Gd3MnAlS7(10-10) surface [P63, no. 173], outermost layer half a layer of Mn, subsurface 2 S by r2SCAN => outward shift δz of outer Mn atoms with respect to mid-slab -0.35 angstrom
K4P2S6·4H2O [P21/c], (001) surface, ending in O (out of SO) over S (out of SO) and 2 H by r2SCAN => outward shift δz of outer O atoms with respect to mid-slab 0.09 angstrom